- Cu2In2SeS3 (C2, no. 5): DFT-r2SCAN gap slope with pressure 40.5 meV/GPa, theoretical gap slope with log volume -2.85 eV, theoretical least direct gap slope with log volume -2.85 eV, hydrostatic bulk modulus 70.3 GPa
- FeVF6 (R-3): r2SCAN+U gap slope with pressure 25.5 meV/GPa, theoretical gap slope with log volume -0.63 eV, theoretical least direct gap slope with log volume -0.19 eV, log moment slope with log volume -0.02, hydrostatic bulk modulus 24.6 GPa
- YVS3 (Pnma, no. 62): DFT-r2SCAN gap slope with pressure 0.7 meV/GPa, theoretical gap slope with log volume -0.06 eV, theoretical least direct gap slope with log volume 1.53 eV, log moment slope with log volume 0.22, hydrostatic bulk modulus 88.5 GPa
- coulsellite (Na3CaMg3AlF14): DFT-r2SCAN gap slope with pressure 62.2 meV/GPa, theoretical gap slope with log volume -4.89 eV, theoretical least direct gap slope with log volume -4.89 eV, hydrostatic bulk modulus 78.6 GPa
- Ba2CaCrO6 (Fm-3m): DFT-r2SCAN gap slope with pressure 7.3 meV/GPa, theoretical gap slope with log volume -0.91 eV, theoretical least direct gap slope with log volume -0.95 eV, hydrostatic bulk modulus 126 GPa
- AgInF5 (Immm, no. 71): DFT-r2SCAN gap slope with pressure -3.2 meV/GPa, theoretical gap slope with log volume 0.24 eV, theoretical least direct gap slope with log volume 0.24 eV, log moment slope with log volume 0.07, hydrostatic bulk modulus 74.7 GPa
- YBiOSe2 (P4/nmm, no. 129): r2SCAN+rVV10 gap slope with pressure -31.9 meV/GPa, theoretical gap slope with log volume 2.00 eV, theoretical least direct gap slope with log volume 2.22 eV, hydrostatic bulk modulus 62.6 GPa
- C10H14MnN4O8 (P-1, no. 2): r2SCAN+rVV10 gap slope with pressure -80.7 meV/GPa, theoretical gap slope with log volume 1.31 eV, theoretical least direct gap slope with log volume 1.22 eV, log moment slope with log volume -0.01, hydrostatic bulk modulus 16.2 GPa